Crystal	Symmetry	Case	Method	Computed band gap [eV]
InAl3P3Sb	P3m1	on the lattice of GaAl3P3Sb	DFT-HSE06	0.9